With r²SCAN, we obtain for rhombohedral Ca4MgZnGa2 [R-3m] a σ_abs/V for a small spherical nanoparticle in water at λ = 400–700 nm of 22 μm²/μm³ and a σ_abs/V for a small spherical nanoparticle in water at λ = 700–1350 nm of 7.5 μm²/μm³.